DFT results

According to r2SCAN, V2Fe5 (space group I4/mmm) has a unit-cell volume of 169.5 Å³, a number of formula units Z of 2 and a volume per atom of 12.11 Å³.
According to PBEsol, Mg2ZnN2 (space group C2/m) has a unit-cell volume of 263.8 Å³, a number of formula units Z of 4 and a volume per atom of 13.19 Å³.
At the LDA level, ZrIr (space group P4/mmm) shows a unit-cell volume (2 atoms) of 33.87 Å³ and a volume per atom of 16.94 Å³.
At the r2SCAN level, LiCaN (space group Pnma) shows a unit-cell volume of 169.6 Å³ and a number of formula units Z of 4.
At the PBEsol level, LaHf2Zr (space group Pmm2) shows a unit-cell volume (Z = 1) of 96.91 Å³.
According to PET-OMat-S (machine-learned potential), MnFePd6 (space group P4/mmm) has a unit-cell volume of 119.0 Å³ and a number of atoms in the cell of 8.
According to PBEsol, Pt2Ge2TeS (space group P21) has a unit-cell volume of 224.4 Å³ and a number of atoms in the cell of 12.
According to r2SCAN+D3(BJ), TeAsI (space group P3m1) has a unit-cell volume (Z = 1) of 95.68 Å³ and a volume per atom of 31.89 Å³.
At the r2SCAN+rVV10 level, Y6TiF22 (space group P-1) shows a unit-cell volume of 1476 Å³, a number of atoms in the cell of 116 and a volume per atom of 12.72 Å³.
At the LDA level, Mn3O4 (trimanganese tetroxide) (space group I41/amd) (remark: not the ground state; doubtful: it relaxed to a cell whose proportions differ from the given one's by over 8%) shows a unit-cell volume (Z = 4) of 266.7 Å³.
At the PBE level, LaYGa2O6 (space group R32) shows a unit-cell volume (hexagonal axes) of 354.0 Å³ and a number of formula units Z of 3.
At the r2SCAN level, AlB4C6N2 (space group Amm2) shows a unit-cell volume (52 atoms) of 562.6 Å³.
At the PBEsol level, indium(III) antimonide-I shows a unit-cell volume (8 atoms) of 277.3 Å³ and a volume per atom of 34.67 Å³.
According to r2SCAN+rVV10, Cs2GaSb2 (space group Pnma) has a unit-cell volume (40 atoms) of 1672 Å³ and a volume per atom of 41.81 Å³.
According to LAK, rock-salt RbI (space group Fm-3m) has a unit-cell volume of 399.5 Å³ and a number of atoms in the cell of 8.
At the r2SCAN level, TaOs2B (space group Cmcm) shows a unit-cell volume of 204.3 Å³, a number of formula units Z of 4 and a volume per atom of 12.77 Å³.